{"compound": "TiNaKS3", "space_group": "Cmcm", "method": "r²SCAN+rVV10", "distance between the nearest titanium and sulfur atoms [Å]": 2.21, "distance between the nearest sodium and sulfur atoms [Å]": 2.66, "distance between the nearest potassium and sulfur atoms [Å]": 3.31}
{"compound": "Ta2AgS4", "space_group": "P-3m1", "method": "r²SCAN+rVV10", "distance between the nearest tantalum and sulfur atoms [Å]": 2.45, "distance between the nearest silver and sulfur atoms [Å]": 2.77}
{"compound": "AlYBa2S5", "space_group": "Cmc2_1", "method": "r²SCAN+rVV10", "distance between the nearest aluminum and sulfur atoms [Å]": 2.20, "distance between the nearest yttrium and sulfur atoms [Å]": 2.62, "distance between the nearest barium and sulfur atoms [Å]": 3.10}
{"compound": "Ca2Cu3P4", "space_group": "Ibam", "method": "DFT (r2SCAN)", "shortest P–P distance [Å]": 2.24, "distance between the nearest copper and phosphorus atoms [Å]": 2.35, "distance between the nearest calcium and phosphorus atoms [Å]": 2.97}
{"compound": "BiSn3", "space_group": "Fm-3m", "method": "r²SCAN+rVV10", "distance between the nearest tin and bismuth atoms [Å]": 3.30, "shortest Sn–Sn distance [Å]": 3.30}
{"compound": "Sn7Co2Sr3", "space_group": "Cmmm", "method": "DFT (r2SCAN)", "distance between the nearest cobalt and tin atoms [Å]": 2.51, "distance between the nearest strontium and tin atoms [Å]": 3.32}
{"compound": "W2CoIr5", "space_group": "Amm2", "method": "DFT (r2SCAN)", "distance between the nearest tungsten and iridium atoms [Å]": 2.65, "distance between the nearest tungsten and cobalt atoms [Å]": 2.67, "shortest Ir–Ir distance [Å]": 2.68}
{"compound": "HfCe2Li3S6", "space_group": "C2/m", "method": "DFT (r2SCAN)", "distance between the nearest lithium and sulfur atoms [Å]": 2.52, "distance between the nearest hafnium and sulfur atoms [Å]": 2.59, "distance between the nearest cerium and sulfur atoms [Å]": 2.84}
{"compound": "Rh2Sc3Si4", "space_group": "C2/m", "method": "DFT (r2SCAN)", "distance between the nearest rhodium and silicon atoms [Å]": 2.35, "distance between the nearest scandium and silicon atoms [Å]": 2.73}
{"compound": "PtNa2H4", "space_group": "I4/mmm", "method": "DFT (r2SCAN)", "distance between the nearest platinum and hydrogen atoms [Å]": 1.64, "distance between the nearest sodium and hydrogen atoms [Å]": 2.49}
{"compound": "MnNiFr2F6", "space_group": "R3m", "method": "r²SCAN+U", "distance between the nearest nickel and fluorine atoms [Å]": 2.01, "distance between the nearest manganese and fluorine atoms [Å]": 2.12, "distance between the nearest francium and fluorine atoms [Å]": 3.05}
{"compound": "Mn5ZnS8", "space_group": "F-43m", "method": "DFT (r2SCAN)", "distance between the nearest zinc and sulfur atoms [Å]": 2.34, "distance between the nearest manganese and sulfur atoms [Å]": 2.35}
{"compound": "Al2AuTi3", "space_group": "Cmmm", "method": "DFT (r2SCAN)", "distance between the nearest gold and aluminum atoms [Å]": 2.74, "shortest Ti–Ti distance [Å]": 2.74}
{"compound": "AlGa3Zn", "space_group": "P-1", "method": "DFT (r2SCAN)", "distance between the nearest zinc and gallium atoms [Å]": 2.63, "distance between the nearest zinc and aluminum atoms [Å]": 2.69}
{"compound": "SnCo2Sc2", "space_group": "Immm", "method": "DFT (r2SCAN)", "shortest Co–Co distance [Å]": 2.19, "distance between the nearest cobalt and tin atoms [Å]": 2.61, "distance between the nearest scandium and cobalt atoms [Å]": 2.76}
{"compound": "Rb8OBr3Cl3", "space_group": "R-3m", "method": "r²SCAN+rVV10", "distance between the nearest rubidium and oxygen atoms [Å]": 2.75, "distance between the nearest rubidium and chlorine atoms [Å]": 3.26, "distance between the nearest rubidium and bromine atoms [Å]": 3.38}
{"compound": "Ir4SrSi3", "space_group": "P4/mmm", "method": "DFT (r2SCAN)", "distance between the nearest iridium and silicon atoms [Å]": 2.35, "distance between the nearest strontium and silicon atoms [Å]": 3.20}
{"compound": "Tl2B4O7", "space_group": "P-1", "method": "DFT (r2SCAN)", "distance between the nearest boron and oxygen atoms [Å]": 1.36, "distance between the nearest thallium and oxygen atoms [Å]": 2.47}
{"compound": "LuO2H2Br", "space_group": "Pnma", "method": "r²SCAN+rVV10", "distance between the nearest oxygen and hydrogen atoms [Å]": 0.97, "distance between the nearest lutetium and oxygen atoms [Å]": 2.27, "distance between the nearest hydrogen and bromine atoms [Å]": 2.61}
{"compound": "MoVSi4", "space_group": "C2/m", "method": "DFT (r2SCAN)", "shortest Si–Si distance [Å]": 2.55, "distance between the nearest vanadium and silicon atoms [Å]": 2.55, "distance between the nearest molybdenum and silicon atoms [Å]": 2.60}
{"compound": "In6Ni5La7Ge3", "space_group": "P-6", "method": "DFT (r2SCAN)", "distance between the nearest nickel and germanium atoms [Å]": 2.42, "distance between the nearest nickel and indium atoms [Å]": 2.72, "distance between the nearest lanthanum and nickel atoms [Å]": 3.00, "distance between the nearest lanthanum and germanium atoms [Å]": 3.14}
{"compound": "VTiGeC", "space_group": "P-6m2", "method": "DFT (r2SCAN)", "distance between the nearest vanadium and carbon atoms [Å]": 2.05, "distance between the nearest titanium and carbon atoms [Å]": 2.11, "distance between the nearest vanadium and germanium atoms [Å]": 2.61, "distance between the nearest titanium and germanium atoms [Å]": 2.72}
{"compound": "Hf2CBi", "space_group": "P6_3/mmc", "method": "DFT (r2SCAN)", "distance between the nearest hafnium and carbon atoms [Å]": 2.30, "distance between the nearest hafnium and bismuth atoms [Å]": 3.09}
{"compound": "Fe5C2", "space_group": "C2/c", "method": "DFT (r2SCAN)", "distance between the nearest iron and carbon atoms [Å]": 1.99}
{"compound": "BiY6As4", "space_group": "Cmcm", "method": "r²SCAN+rVV10", "distance between the nearest yttrium and arsenic atoms [Å]": 2.78, "distance between the nearest yttrium and bismuth atoms [Å]": 3.13}
{"compound": "Al14ZnSi", "space_group": "Amm2", "method": "DFT (r2SCAN)", "distance between the nearest aluminum and silicon atoms [Å]": 2.78, "distance between the nearest zinc and aluminum atoms [Å]": 2.79, "shortest Al–Al distance [Å]": 2.80}
{"compound": "GaIn2LaI6", "space_group": "R3", "method": "r²SCAN+rVV10", "distance between the nearest lanthanum and iodine atoms [Å]": 3.15, "distance between the nearest gallium and iodine atoms [Å]": 3.21, "distance between the nearest indium and iodine atoms [Å]": 3.45}
{"compound": "Ca4PS2", "space_group": "Cmcm", "method": "r²SCAN+rVV10", "distance between the nearest calcium and sulfur atoms [Å]": 2.75, "distance between the nearest calcium and phosphorus atoms [Å]": 2.88}
{"compound": "Sr3Pt3Zn", "space_group": "Cmcm", "method": "DFT (r2SCAN)", "distance between the nearest platinum and zinc atoms [Å]": 2.61, "shortest Pt–Pt distance [Å]": 2.75, "distance between the nearest strontium and platinum atoms [Å]": 3.06}
{"compound": "Bi2AuPtBa", "space_group": "P2_1/m", "method": "r²SCAN+rVV10", "distance between the nearest platinum and bismuth atoms [Å]": 2.72, "distance between the nearest gold and bismuth atoms [Å]": 2.90, "distance between the nearest barium and gold atoms [Å]": 3.43}
{"compound": "Tutton salt Rb2Cu(SO4)2·6H2O", "method": "r²SCAN+U", "distance between the nearest hydrogen and oxygen atoms [Å]": 0.98, "distance between the nearest sulfur and oxygen atoms [Å]": 1.47, "distance between the nearest copper and oxygen atoms [Å]": 1.95, "distance between the nearest rubidium and oxygen atoms [Å]": 2.93}
{"compound": "TlEuOs2O8", "space_group": "C2/c", "method": "DFT (r2SCAN)", "distance between the nearest osmium and oxygen atoms [Å]": 1.77, "distance between the nearest europium and oxygen atoms [Å]": 2.35, "distance between the nearest thallium and oxygen atoms [Å]": 2.80}